First-principles data

- Ti2Mo4Si5 (Ibam): r2SCAN interband ε2 (0.5 eV) 61, interband ε2 (0.75 eV) 51, interband ε2 (1 eV) 33, interband ε2 (1.25 eV) 28, interband ε2 (1.5 eV) 24, interband ε2 (2 eV) 22
- YZnSbO (P4/nmm), 300 K: r2SCAN lattice thermal conductivity within one 100 nm grain (a) 2.7 W/(m K), lattice thermal conductivity within one 100 nm grain (b) 2.7 W/(m K), lattice thermal conductivity within one 100 nm grain (c) 0.92 W/(m K)
- Pd2CuGe (Fm-3m): BEEF-vdW bulk modulus 131 GPa
- K2TlAcO4 (P2/m): HSE06 theoretical least direct gap 2.36 eV, theoretical band gap with spin-orbit coupling 1.76 eV, theoretical least direct gap with spin-orbit coupling 2.25 eV
- Ag2MnSnS4 (I-42m): r2SCAN distance to the next valence band of its spin 0.00 eV
- Ag2PbSSe2 (Cmc21), at the lattice parameters of Ag2SnSSe2: r2SCAN density of states within about 0.4 eV of the Fermi level 0.285 states/eV per atom
- Ta3Ir2 (P4/mmm): PBEsol density of states within about 0.2 eV of the Fermi level 0.835 states/eV per atom
- Ni3C(01-12)/LaZn5(11-21) stack: r2SCAN+rVV10 work of separation 3.71 J/m², shortest distance across 2.41 Å, contact potential 0.683 eV
- BaInBi (P3m1): r2SCAN+rVV10 theoretical least direct gap 0.62 eV, theoretical band gap with spin-orbit coupling 0.25 eV
- Zr2TiPtN (P4/mmm): r2SCAN mean Bader basin volume (Zr) 13.5 Å³, mean Bader basin volume (Ti) 11.0 Å³, mean Bader basin volume (Pt) 30.5 Å³, mean Bader basin volume (N) 11.5 Å³
- spinel Ge3N4: r2SCAN shear modulus 182 GPa, Young's modulus 438 GPa [expt.: shear modulus 141 GPa (γ, spinel, nanoindentation)]
- Y6ZrO12 (R-3): r2SCAN hydrostatic bulk modulus 159 GPa